First-principles data

[DFT (r2SCAN)] Ti6GeSi [P-6m2]: unit cell volume = 125.4 Å³, number of formula units Z = 1
[DFT (LDA)] orthorhombic Mn5Co [Cmmm, orthorhombic] (remark: doubtful): unit cell volume (12 atoms) = 120.4 Å³
[DFT-PBEsol] trigonal MnFe2Ni [P3m1, trigonal]: unit cell volume = 40.57 Å³, number of atoms in the cell = 4
[DFT-PBEsol] monoclinic PdPt2 [C2/m, monoclinic]: unit cell volume = 177.8 Å³, number of formula units Z = 4, volume per atom = 14.82 Å³
[LAK] Ca2PdH4 [I4/mmm]: unit cell volume = 181.6 Å³, number of atoms in the cell = 14
[PBE+D3(BJ)] trigonal Hf3ZrS4Se4 [P3m1, trigonal]: unit cell volume = 275.6 Å³, number of atoms in the cell = 12
[DFT (r2SCAN)] hexagonal IrGe2 [P6/mmm, hexagonal]: unit cell volume (Z = 1) = 48.00 Å³
[SOGGA] rhombohedral RaPbSe2 [R-3m, rhombohedral]: unit cell volume (hexagonal axes, Z = 3) = 393.3 Å³